| Formula | Symmetry | Case | Method | Remark | Result |
|---|---|---|---|---|---|
| ScInY2N4 | C2/m | - | PBEsol | - | calculated band gap 0.88 eV |
| NbNi6Zn | P4/mmm | - | r2SCAN | - | shear modulus G 94.3 GPa; Young modulus 246 GPa; Poisson's ratio ν 0.31; density 9.23 g/cm³; bulk modulus 212 GPa; A$_{U}$ 0.93 |
| BaZn2Ga | Amm2 | - | r2SCAN | - | wavelength of the dip in reflectivity 550 nm; reflectance R(λ$_{dip}$) 50 % |
| vertical PtSeS/HfSeS heterostructure of monolayers | - | - | HSE06 with r2SCAN's spin-orbit shift | - | calculated band gap of the bottom layer 1.411 eV; calculated band gap of the top layer 2.111 eV |
| Ag2Al2TeSe3 | C2 | Se on Al's site | r2SCAN+rVV10 with HSE06 band edges | further charges may be stable | free-to-bound emission linewidth at 300 K (electron capture in charge state 0) 0.30 eV |
| tetragonal VTiSi | P4/nmm | -1% uniaxial strain along [100] | r2SCAN | - | lowest q = 0 optical phonon frequency ν$_{opt}$ (minus sign if imaginary) 166.9 cm⁻¹ |
| monoclinic HgZnCd$_{2}$Be$_{2}$S$_{6}$ | Cm | +1.5% shear strain between [100] and [010] | r2SCAN | without LO-TO splitting | top zone-centre optical mode 604 cm⁻¹ |
| monoclinic Al$_{2}$ZnMg$_{2}$ | C2/c | - | r2SCAN | - | 3d orbital population per Zn atom (occupied states) 9.9; centre of gravity of the occupied Zn 3d states with respect to the Fermi energy -8.28 eV; 3p orbital population per Al atom (occupied states) 2.9; centre of gravity of the occupied Al 3p states with respect to the Fermi energy -3.49 eV |